DFT results

trigonal SrMg2Sb2(0001)/rhombohedral Sb2Te2Se(0001) heterostructure
functional: r2SCAN+rVV10 with HSE06 band edges
VBM of SrMg2Sb2 relative to Sb2Te2Se: 0.389 eV
CBM of SrMg2Sb2 relative to Sb2Te2Se: 1.48 eV

V5Se2S6 in C2/m
functional: r2SCAN
nearest-neighbour bond length d(V–S): 2.29 angstrom
nearest-neighbour bond length d(V–Se): 2.54 angstrom

Co10Ba3O17 in R-3m, neutral O vacancy (V_O), site 9e at 0.5 0 0, O-rich
functional: r2SCAN+U
formation energy of the unrelaxed defect: 1.81 eV
total magnetic moment change ΔM: 1.3 μ_B

MgTa2O6 in Pbcn, at 600 K
functional: r2SCAN
third-order anharmonic force in classically sampled thermal configurations as a percent of the harmonic force: 20
percent of heat-carrying phonon scattering due to four-phonon processes: 6
Wigner coherence term as a percentage of total κL: 20

In2Zn in Fm-3m
functional: r2SCAN
mean Zn Bader volume: 18.5 Å3
mean In Bader volume: 25.8 Å3

PdRb2Br3I in Amm2
functional: PET-MAD-S 1.6+D3(BJ) (machine-learned potential)
Voigt–Reuss–Hill shear modulus: 7.95 GPa
Young's modulus (Voigt–Reuss–Hill average): 19.59 GPa
highest Γ-point phonon frequency of the simulation cell: 243.2 cm-1
Poisson's ratio (Hill): 0.233
polycrystalline longitudinal elastic wave velocity vl: 2.367 km s⁻¹
aggregate shear-wave velocity VS: 1.397 km s⁻¹

CaZr0.25Rh0.75O3 in Pnma, random alloy
functional: r2SCAN
heat of formation: -2.31 eV atom⁻¹

Mn3Pt in P63/mmc
functional: r2SCAN
DOS at EF: 0.48 per eV per atom

C10H12MnN6O2Se2 in P21/c
functional: HSE06
calculated minimum direct band gap: 3.33 eV

Ti5Si3C in P63/mcm
functional: r2SCAN
crystal density: 4.50 g cm⁻³
decomposition energy (negative if stable): -9 meV atom⁻¹
cohesion energy: 5.87 eV atom⁻¹
N(EF): 0.56 per eV per atom

Nb3AgO8 in Ibam, n-type carriers
functional: r2SCAN + SOC
S at carrier concentration 1e+18 cm⁻³ and T = 300 K: -615 uV/K
S at carrier concentration 1e+19 cm⁻³ and T = 300 K: -417 uV/K
S at carrier concentration 1e+20 cm⁻³ and T = 300 K: -221 uV/K
S at carrier concentration 1e+21 cm⁻³ and T = 300 K: -62 uV/K

ordered CaTiSn0.5Si0.5O5 in C2, +1.5% biaxial strain in the (010) plane
functional: PBEsol
strain energy: 3.118 meV atom⁻¹
average in-plane stress (tensile positive): 2.648 GPa